DFT results

Calculations on a neutral missing O atom (v_O) in ordered inverse spinel zinc orthotitanate (lattice site 8d, (x, y, z) = (0.02, 0.26, 0.25), μ_O at the O-rich limit) with DFT-r2SCAN yield a formation energy before relaxation of 5.44 eV and a change in net magnetisation of 0.0 Bohr magnetons. With HSE06+SOC, we obtain for electrons in Mg2TeO5 (C2/c) a S (900 K, doping 1e+18 cm⁻³) of -537 uV/K, a S (900 K, doping 1e+19 cm⁻³) of -340 uV/K and a S (900 K, doping 1e+20 cm⁻³) of -159 uV/K. With DFT-PBEsol, we obtain for strontium magnesium nickel silicide (SrMgNi2Si2) (P-3m1, #164) a ΔHf of -0.52 eV/atom. With DFT-r2SCAN, we obtain for intermetallic CaLaPdSn2 (C2/m, #12) a ΔHf of -0.90 eV/atom. With r2SCAN+rVV10, we obtain for P63mc CdSe(10-10) on R-3m SrNiF6(10-10) an interface separation energy of 0.48 J/m², a shortest nearest-neighbor distance across the interface of 2.34 Å and a potential step due to the interface dipole of -1.50 eV. Calculations on C18H28Br2 (P-1) with r2SCAN+rVV10 yield an elastic modulus c24 of 1.4 GPa, an elastic modulus c25 of 0.0 GPa, an elastic modulus c26 of -0.8 GPa, an elastic modulus c34 of -2.7 GPa, an elastic modulus c35 of 3.0 GPa and an elastic modulus c36 of 5.7 GPa. With vdW-DF2, we obtain for intermetallic PtPd5Ni6 (Pmm2, #25) a near-Fermi-level density of states (DOS, window half-width ≈ 0.4 eV) of 1.663 states/eV per atom, a spin polarisation near the Fermi level of -47.48 % and a largest local magnetic moment (spin contribution) of 0.740 Bohr magnetons. Calculations on the (110) surface plane of zinc beryllium sulfide (Zn3BeS4) (P-43m, #215) (terminated by S over 2 Zn, from the bulk band edges) with DFT-r2SCAN yield a conduction band minimum below the vacuum level of 2.97 eV. With DFT-r2SCAN, we obtain for sodium indium germanide (Na2In3Ge) (Cm, #8) a nearest-neighbour bond length d(In–Ge) of 2.69 Å, a nearest-neighbour bond length d(Na–Ge) of 3.24 Å and a nearest-neighbour bond length d(Na–In) of 3.25 Å. Calculations on B19 TiAu martensite with TASK yield a theoretical E_gap of 0.00 eV. Calculations on La2Ir3AuSb4 (P-4m2) with DFT-r2SCAN yield an intraband plasma frequency of 3.77 eV, a Fermi velocity vF (rms) of 5.41 ×10⁵ m/s, a product of resistivity and mean free path of 19.9 ×10⁻¹⁶ Ω m², a smallest intraband plasma frequency of 2.12 eV, a largest principal value of ωp of 4.37 eV and a resistivity × MFP along the best axis of 15.0 ×10⁻¹⁶ Ω m². Calculations on Cu3O2(PO4) (Cmc2_1, #36) with r2SCAN shifted to the HSE06 gap yield a long-wavelength index of refraction of 2.23, an electronic part of the relative permittivity (εel) of 4.99, a real part of the complex refractive index at 589 nm of 2.52, a birefringence Δn at long wavelengths of 0.421, a 589 nm birefringence of 0.537 and an E_onset (direct absorption, α = 1/μm) of 2.66 eV.